According to PBE, TiVGe2 in #47 has a unit cell volume (4 atoms) of 61.37 Å³.
At the PBE level, BaTcSi in #129 shows a cell volume of 179.9 Å³, a number of formula units Z of 2 and a volume per atom of 29.98 Å³.
At the r2SCAN level, ZrAuCd in #189 shows a volume of the unit cell (Z = 3) of 178.7 Å³.
According to r2SCAN, Mg7BeSi16O40 in P2 has a unit cell volume of 911.4 Å³ and a number of formula units Z of 1.